DFT results

According to HSE06 hybrid DFT, Cs2TlPb2F7 [No. 12] has a calculated smallest direct gap of 4.33 eV, a calculated band gap in the presence of spin-orbit coupling of 3.81 eV and a calculated direct gap Eg,dir with spin-orbit coupling included of 4.03 eV.

According to r2SCAN meta-GGA, Pb3SnSe4 [C2/m] (on the lattice of Pb3SnS4) has a mean distance to the closest neighbouring atom of 2.942 Å and an average distance from the Se site to its 6 nearest neighbors of 2.968 Å.

At the GGA-PBEsol level, In2Ti5N3(01-15) surface [No. 166] shows an E_surf of 1.7 J m-2.

At the r²SCAN+rVV10 shifted to the HSE06 gap level, C12H14N2O4SZn [P-1] shows a refractive index n at 20° from [100] (λ = 589 nm) of 1.57, a refractive index n at 33° from [010] (λ = 589 nm) of 1.88 and a refractive index at 589 nm at 32° to the c axis of 1.98.